Simulation summary

HSE06 with spin–orbit coupling gives valence-band holes in InMg2N4P in Pmn21, orthorhombic an absolute Seebeck coefficient S(T = 600 K) at doping level N = 1e+18 cm⁻³ of 735 μV K⁻¹, an absolute Seebeck coefficient S(T = 600 K) at doping level N = 1e+19 cm⁻³ of 537 μV K⁻¹, an absolute Seebeck coefficient S(T = 600 K) at doping level N = 1e+20 cm⁻³ of 339 μV K⁻¹ and an absolute Seebeck coefficient S(T = 600 K) at doping level N = 1e+21 cm⁻³ of 149 μV K⁻¹. r²SCAN with spin–orbit coupling gives valence-band holes in BiCdClO2 in P21/m, monoclinic an absolute Seebeck coefficient S(T = 600 K) at doping level N = 1e+18 cm⁻³ of 773 μV K⁻¹, an absolute Seebeck coefficient S(T = 600 K) at doping level N = 1e+19 cm⁻³ of 574 μV K⁻¹, an absolute Seebeck coefficient S(T = 600 K) at doping level N = 1e+20 cm⁻³ of 378 μV K⁻¹ and an absolute Seebeck coefficient S(T = 600 K) at doping level N = 1e+21 cm⁻³ of 195 μV K⁻¹.